{"formula": "monoclinic K₂PbS₃SeTh", "sg": "No. 6", "xc": "r²SCAN", "cell volume V (Z = 1) [Å³]": 236.0, "volume per atom [Å³]": 29.50}
{"formula": "tetragonal BaCuFTe", "sg": "No. 129", "xc": "r2SCAN+rVV10", "cell volume [Å³]": 180.2, "number of atoms in the cell": 8}